Calculated properties

| Formula | Space group | System | Theory | Remark | Result | experiment |
|---|---|---|---|---|---|---|
| YbAcS3 | Cmcm | - | r²SCAN | - | volume 25.1 Å³ per atom | - |
| Rb2Pa2Te5 | Cmce | - | r2SCAN+rVV10 | - | magnetic moment 0.22 μB per atom | - |
| BaAg2Hg2O4 | P4/nbm | holes | HSE06 with spin–orbit coupling | - | Seebeck coefficient at 600 K (doping 1e+18 per cm³) 649 μV/K; Seebeck coefficient at 600 K (doping 1e+19 per cm³) 451 μV/K; Seebeck coefficient at 600 K (doping 1e+20 per cm³) 258 μV/K; Seebeck coefficient at 600 K (doping 1e+21 per cm³) 99 μV/K | - |
| ferrous iodide | C2/m | - | r2SCAN+U+rVV10 | - | hole mass (along b) 0.55 m_e; hole mass (at 14° from a) 1.5 m_e; hole mass (at 14° from the normal to the ab plane) 4.0 m_e | - |
| rhombohedral AlF3(01-12)/HfO2(100) [Pca21] stack | - | - | r2SCAN+rVV10 with HSE06 band edges | - | valence offset (film less substrate) -2.92 eV; conduction offset (film less substrate) 1.79 eV | - |
| Ba2SrNbO6 | C2/m | - | r²SCAN | - | density 5.58 g/cm³ | - |
| SiC(110) [F-43m]/cubic InAs(110), fit 2 | - | - | r2SCAN+rVV10 | - | work of separation 1.70 J/m²; shortest distance across 2.03 Å; interface dipole 0.430 eV | - |
| K2Zn5As4 | Cmcm | - | r2SCAN+rVV10 | - | magnetic moment 0.00 μB per atom | - |
| NaPb2BiCl8 | P2/m | - | r2SCAN+rVV10 | - | field gradient Vzz (Bi) -5.88 ×10²¹ V/m²; field gradient's asymmetry (Bi) 0.10; quadrupole coupling size (Bi) 60.0 MHz; highest NQR line (Bi) 9.99 MHz | - |
| Lu3Ir2Ge3 | Cmcm | - | r²SCAN | - | states at Fermi level with spin-orbit coupling 0.35 per eV per atom | - |
| Ca3Al2(SeO3)6 | R-3c | - | r²SCAN | - | mean Bader basin volume (Ca) 12.0 Å³; mean Bader basin volume (Al) 3.2 Å³; mean Bader basin volume (Se) 15.3 Å³; mean Bader basin volume (O) 14.3 Å³ | - |
| Ca2Rh2In | Immm | - | r²SCAN | - | elastic constant (C11) 141 GPa; elastic constant (C12) 87.1 GPa; elastic constant (C13) 50.6 GPa; elastic constant (C22) 157 GPa; elastic constant (C23) 33.3 GPa; elastic constant (C33) 99.3 GPa | - |
| zinc diselenite | C2/c | - | r²SCAN | - | highest polar longitudinal frequency 910 cm-1 | - |
| La3Cu4Sn2Ge2 | Immm | - | r²SCAN | - | mean interband ε2 from 800 to 2500 nm 19 | - |
| CuAlS1.786Se0.214 | I-42d | random alloy | HSE | - | calculated band gap with spin-orbit coupling 3.02 eV; calculated gap bowing 0.41 eV | - |
| HfPt2S2Se4 | P3m1 | -1.6% biaxial strain in the (0001) plane | r2SCAN+D3(BJ) | - | volume 21.6 Å³ per atom | - |
| α-niobium subcarbide | Pnma | dilute magnesium replacing niobium | r²SCAN | with a chemical potential of -0.29 eV for the replaced atom | heat of solution from its element 1.81 eV | - |
| NaSmSe2 | R-3m | at T = 300 K | r2SCAN+rVV10 | - | lattice thermal conductivity within one 100 nm grain (a) 3.7 W/(m K); lattice thermal conductivity within one 100 nm grain (b) 3.7 W/(m K); lattice thermal conductivity within one 100 nm grain (c) 1.2 W/(m K) | - |
| ScHf2Zn9 | R-3m | - | r²SCAN | - | mean Bader charge (Sc) 1.51 e; mean Bader charge (Hf) 1.19 e; mean Bader charge (Zn) -0.43 e | - |
| α-copper(I) azide | - | using the r²SCAN-relaxed structure | r2SCAN0 | - | calculated least direct gap 3.20 eV | band gap = 4.17 eV |
| HfZrCuAgSn4 | Pm | 2 + 2 superlattice | r²SCAN | - | volume 20.7 Å³ per atom | - |
| amorphous Zr0.54Hf0.27Al0.19O1.905 | - | - | r2SCAN+rVV10 | a learned potential made the glass | Cahill-Pohl minimum thermal conductivity at 300 K 1.0 W/(m K); Cahill-Pohl minimum thermal conductivity at high temperature 1.2 W/(m K); longitudinal speed of sound 5.58 km/s; transverse speed of sound 2.93 km/s | - |
| SrAlO(BO3) | Pccn | - | r²SCAN | - | elastic constant (C11) 163 GPa; elastic constant (C12) 57.8 GPa; elastic constant (C13) 37.1 GPa; elastic constant (C22) 97.0 GPa; elastic constant (C23) 47.1 GPa; elastic constant (C33) 116 GPa | - |
| SrAu5Ga | I-4m2 | - | r²SCAN | - | quadrupole coupling size (Ga) 16.9 MHz; highest NQR line (Ga) 8.47 MHz | - |
| NiZnP | P4/nmm | - | r²SCAN | - | bulk modulus 140 GPa | - |
| ScGaTe3 | Cmc21 | - | AMSET without the carriers' screening of phonons (r2SCAN's bands fitted to HSE06's, with spin-orbit coupling) | - | mobility of electrons at 900 K by AMSET 20 cm²/(V s); peak power factor with electrons at 900 K by AMSET 20.5 μW/(cm K²); Seebeck coefficient with 10¹⁹ electrons per cm³ at 900 K by AMSET -407 μV/K; peak figure of merit with electrons at 900 K for an assumed lattice 1.12; mobility of electrons at 900 K by AMSET along the second-best axis 27 cm²/(V s); rate at which polar phonons scatter electrons in the pure crystal at 900 K 147.2 per ps | - |
| CuSbTe | Pmn21 | - | r²SCAN | - | shear modulus 21 GPa; Young's modulus 56 GPa | - |
| Fe7Ni2 | P-3m1 | +1.2% (0001) biaxial strain | GGA-PBEsol | - | magnetic moment 2.15 μB per atom | - |
| BaRhPtBi2 | P21/m | - | r2SCAN+rVV10 | - | unscreened plasma energy of free electrons 3.43 eV; least unscreened plasma energy over polarisations 1.37 eV; lowest plasmon 10.92 eV; plasmonic quality −ε1/ε2 at 633 nm 0.31; sunlight absorbed by an opaque piece 44 %; daylight through a 10 nm film 39 % | - |
| TlGaTeO6 | P-31c | - | r²SCAN | - | electrons per atom (filled shells, Ga 4p) 0.7; band centre from the valence band top (filled shells, Ga 4p) -3.45 eV; electrons per atom (filled shells, Te 5s) 0.7; band centre from the valence band top (filled shells, Te 5s) -9.13 eV; electrons per atom (filled shells, Te 5p) 1.3; band centre from the valence band top (filled shells, Te 5p) -4.85 eV | - |
| SrMnAs2 | P4/nmm | - | r²SCAN | - | mean interband ε2 from 800 to 2500 nm 8.7 | - |
| Sc2Hf2Zr3 | C2/m | - | r²SCAN | - | reflectance (450 nm) 54 %; reflectance (550 nm) 54 %; reflectance (633 nm) 55 %; reflectance (650 nm) 55 % | - |